## GaIrScLi (No. 216)
anisotropic Eliashberg theory in PBEsol results
superconducting temperature by anisotropic Eliashberg theory: 1.7 K

## Heusler SnPd₂Sc
anisotropic Eliashberg theory in PBEsol results
superconducting temperature by anisotropic Eliashberg theory: 2.7 K
measured: superconducting temperature = 2.25 K (BiF3 type)

## LuTe₃ (No. 63)
anisotropic Eliashberg theory in PBEsol results
superconducting temperature by anisotropic Eliashberg theory: 0.1 K

## RhIrAl2 (Fm-3m)
anisotropic Eliashberg theory in PBEsol results
superconducting temperature by anisotropic Eliashberg theory: 0.0 K

## Pb₂IrZr₆ (No. 189)
anisotropic Eliashberg theory in PBEsol results
superconducting temperature by anisotropic Eliashberg theory: 3.7 K

## InRuLu₂ (No. 123)
anisotropic Eliashberg theory in PBEsol results
superconducting temperature by anisotropic Eliashberg theory: 0.0 K

## RhLi₂Ge (No. 216)
anisotropic Eliashberg theory in PBEsol results
superconducting temperature by anisotropic Eliashberg theory: 0.7 K

## CuSr (No. 194)
anisotropic Eliashberg theory in PBEsol results
superconducting temperature by anisotropic Eliashberg theory: 0.0 K

## OsZrSb (No. 216)
anisotropic Eliashberg theory in PBEsol results
superconducting temperature by anisotropic Eliashberg theory: 5.5 K

## Heusler GaTiRu₂ (No. 225)
anisotropic Eliashberg theory in PBEsol results
superconducting temperature by anisotropic Eliashberg theory: 1.4 K

## Th2SnPo (R-3m)
anisotropic Eliashberg theory in PBEsol results
superconducting temperature by anisotropic Eliashberg theory: 0.0 K

## GaAgCa₂ (No. 225)
anisotropic Eliashberg theory in PBEsol results
superconducting temperature by anisotropic Eliashberg theory: 0.4 K

## CaBiTe2 (P4/mmm)
anisotropic Eliashberg theory in PBEsol results
superconducting temperature by anisotropic Eliashberg theory: 3.3 K

## ZnRu₂Nb (No. 225)
anisotropic Eliashberg theory in PBEsol results
superconducting temperature by anisotropic Eliashberg theory: 1.2 K

## NbRaO₃ (No. 166)
anisotropic Eliashberg theory in PBEsol results
superconducting temperature by anisotropic Eliashberg theory: 0.0 K

## Al₂SrBaSi₂ (No. 25)
anisotropic Eliashberg theory in PBEsol results
superconducting temperature by anisotropic Eliashberg theory: 5.5 K

## Al₇Ca₃Li₂ (No. 166)
anisotropic Eliashberg theory in PBEsol results
superconducting temperature by anisotropic Eliashberg theory: 0.0 K

## La2TeI2 (R-3m)
anisotropic Eliashberg theory in PBEsol results
superconducting temperature by anisotropic Eliashberg theory: 0.1 K

## L12 In₃Yb
anisotropic Eliashberg theory in PBEsol results
superconducting temperature by anisotropic Eliashberg theory: 0.0 K

## Rh3PtP2 (P-4m2)
anisotropic Eliashberg theory in PBEsol results
superconducting temperature by anisotropic Eliashberg theory: 0.0 K

## LaSi₂ (No. 191)
anisotropic Eliashberg theory in PBEsol results
superconducting temperature by anisotropic Eliashberg theory: 10.5 K
measured: LaSi2 (C_c): superconducting temperature = 2.3 K

## SnGaCa₂ (No. 38)
anisotropic Eliashberg theory in PBEsol results
superconducting temperature by anisotropic Eliashberg theory: 0.0 K

## Rh2IrH (P-3m1)
anisotropic Eliashberg theory in PBEsol results
superconducting temperature by anisotropic Eliashberg theory: 0.7 K

## BiPb₃ScTh₃ (No. 160)
anisotropic Eliashberg theory in PBEsol results
superconducting temperature by anisotropic Eliashberg theory: 0.0 K

## In₃Rh₂Ti₃ (No. 189)
anisotropic Eliashberg theory in PBEsol results
superconducting temperature by anisotropic Eliashberg theory: 0.0 K

## YO (No. 225)
anisotropic Eliashberg theory in PBEsol results
superconducting temperature by anisotropic Eliashberg theory: 14.2 K

## Re2BeSi (P4mm)
anisotropic Eliashberg theory in PBEsol results
superconducting temperature by anisotropic Eliashberg theory: 0.0 K

## CrB-type NbB
anisotropic Eliashberg theory in PBEsol results
superconducting temperature by anisotropic Eliashberg theory: 0.0 K
measured: superconducting temperature = 8.3 K

## CuAgSe₂ (No. 115)
anisotropic Eliashberg theory in PBEsol results
superconducting temperature by anisotropic Eliashberg theory: 1.2 K

## L10 ZnPt
anisotropic Eliashberg theory in PBEsol results
superconducting temperature by anisotropic Eliashberg theory: 0.0 K

## Zr4CuP (P4/mcc)
anisotropic Eliashberg theory in PBEsol results
superconducting temperature by anisotropic Eliashberg theory: 1.7 K

## BeCaSi (No. 187)
anisotropic Eliashberg theory in PBEsol results
superconducting temperature by anisotropic Eliashberg theory: 1.0 K